Pt₂PdGa (space group Fmmm) by DFT-r2SCAN => worst-axis ρ_0λ 14.2 ×10⁻¹⁶ Ω m²
Li₂ZnCl₄ (space group P4̄2m) by DFT-PBEsol => calculated bandgap 4.55 eV